Formula  Symmetry  Theory  Result
HfNi15Si4  P4/mmm  r²SCAN  intraband plasma frequency 1.77 eV; root-mean-square Fermi velocity 1.58 ×10⁵ m/s; ρλ 29.2 ×10⁻¹⁶ Ω m²; lowest plasma frequency ωp 1.33 eV; ωp,max 1.96 eV; product of bulk resistivity and mean free path (ρ0λ) along the optimal axis 25.0 ×10⁻¹⁶ Ω m²
MoNi4Rh  No. 216  r²SCAN  intraband plasma frequency 2.99 eV; root-mean-square Fermi velocity 2.16 ×10⁵ m/s; ρλ 13.3 ×10⁻¹⁶ Ω m²; degree of spin polarization of the current -2 %
SrCuVSe3  P21/m  r²SCAN  intraband plasma frequency 0.61 eV; root-mean-square Fermi velocity 0.94 ×10⁵ m/s; ρλ 135 ×10⁻¹⁶ Ω m²; lowest plasma frequency ωp 0.42 eV; ωp,max 0.81 eV; product of bulk resistivity and mean free path (ρ0λ) along the optimal axis 85.1 ×10⁻¹⁶ Ω m²
Rb3Pu2Br8  No. 12  r²SCAN+U  intraband plasma frequency 0.26 eV; root-mean-square Fermi velocity 0.33 ×10⁵ m/s; ρλ 331 ×10⁻¹⁶ Ω m²; lowest plasma frequency ωp 0.02 eV; ωp,max 0.45 eV; product of bulk resistivity and mean free path (ρ0λ) along the optimal axis 118 ×10⁻¹⁶ Ω m²
Ni4PtCu15  P4/mmm  r²SCAN  intraband plasma frequency 5.54 eV; root-mean-square Fermi velocity 5.40 ×10⁵ m/s; ρλ 9.39 ×10⁻¹⁶ Ω m²; lowest plasma frequency ωp 5.43 eV; ωp,max 5.60 eV; product of bulk resistivity and mean free path (ρ0λ) along the optimal axis 9.21 ×10⁻¹⁶ Ω m²
DyNi12B6  No. 166  r²SCAN  intraband plasma frequency 3.33 eV; root-mean-square Fermi velocity 3.02 ×10⁵ m/s; ρλ 13.9 ×10⁻¹⁶ Ω m²; lowest plasma frequency ωp 3.21 eV; ωp,max 3.58 eV; product of bulk resistivity and mean free path (ρ0λ) along the optimal axis 12.3 ×10⁻¹⁶ Ω m²
La2IrSn8  P4/mmm  r²SCAN  intraband plasma frequency 3.29 eV; root-mean-square Fermi velocity 5.52 ×10⁵ m/s; ρλ 27.3 ×10⁻¹⁶ Ω m²; lowest plasma frequency ωp 2.55 eV; ωp,max 3.60 eV; product of bulk resistivity and mean free path (ρ0λ) along the optimal axis 23.9 ×10⁻¹⁶ Ω m²
CaLaNi2As2  P-3m1  r²SCAN  intraband plasma frequency 3.34 eV; root-mean-square Fermi velocity 5.53 ×10⁵ m/s; ρλ 25.0 ×10⁻¹⁶ Ω m²; lowest plasma frequency ωp 0.55 eV; ωp,max 4.07 eV; product of bulk resistivity and mean free path (ρ0λ) along the optimal axis 16.8 ×10⁻¹⁶ Ω m²